Within r2SCAN+rVV10 with HSE06 band edges, a Cu_Cd center in stannite Cu2CdGeTe4 (at the defect's most favorable μ limit) is found to have a formation energy with the Fermi level at midgap of 0.11 eV.
Within r2SCAN+rVV10 with HSE06 band edges, a N_O center in Sb2S6O21 (No. 2) (2i site at (0.38, 0.09, 0.09), under the growth conditions most favorable for the defect) is found to have a formation energy with the Fermi level at midgap of 1.69 eV.
K vacancy in KNbS2 (P63/mmc) (in the growth that favours it most) was studied in r2SCAN with HSE06 band edges (remark: Its formation energy is below zero at every Fermi level, so either the crystal takes up this defect in bulk, or a competing phase that would limit it isn't listed), where its formation energy with the Fermi level at midgap equals -0.99 eV.
An O_i center in Na14Cd2O9 (sodium cadmium oxide) (No. 147) (at the defect's most favorable μ limit) was studied in r2SCAN with HSE06 band edges, where its formation energy with the Fermi level at midgap equals 0.81 eV.
Within r2SCAN+rVV10 with HSE06 band edges, a Li_Zn center in ordered ZnTe0.5Se0.5 (No. 156) (Wyckoff site 1a, (x, y, z) = (0, 0, 0), atomic chemical potentials minimizing the defect formation energy) is found to have a formation energy with the Fermi level at midgap of -0.21 eV.
Ga on Ta's site in SrGaTaO5 (C2/c) (in the growth that favours it most) was studied in r2SCAN with HSE06 band edges, where its formation energy with the Fermi level at midgap equals 1.13 eV.
Within r2SCAN+rVV10 with HSE06 band edges, a Sn_Mg center in Cu2MgSnTe4 (copper magnesium tin telluride) (No. 121) (at the defect's most favorable μ limit) (remark: further charges may be stable) is found to have a formation energy with the Fermi level at midgap of 0.86 eV.
An O_N center in Al2(CN2)3 (No. 167) (at the chemical potentials of the host's decomposition phases) was studied in r2SCAN with HSE06 band edges (remark: further charges may be stable), where its formation energy with the Fermi level at midgap equals 1.95 eV.
Zr on In's site in In2Se3 (Imm2) (in the growth that favours it most) was studied in r2SCAN+rVV10 with HSE06 band edges, where its formation energy with the Fermi level at midgap equals 1.54 eV.
A V_Na center in NaYRuH6 (sodium yttrium ruthenium hydride) (No. 216) (at the defect's most favorable μ limit) was studied in r2SCAN with HSE06 band edges (remark: further charges may be stable), where its formation energy with the Fermi level at midgap equals 2.51 eV.
Interstitial Cu in AgCu2PS4 (I-42m) (in the growth that favours it most) was studied in r2SCAN with HSE06 band edges (remark: further charges may be stable), where its formation energy with the Fermi level at midgap equals 1.71 eV.
Within r2SCAN+rVV10 with HSE06 band edges, a Mo_Se center in 3R-MoSe2 (No. 160) (Wyckoff site 3a, (x, y, z) = (0, 0, 0.42), atomic chemical potentials minimizing the defect formation energy) is found to have a formation energy with the Fermi level at midgap of 3.56 eV.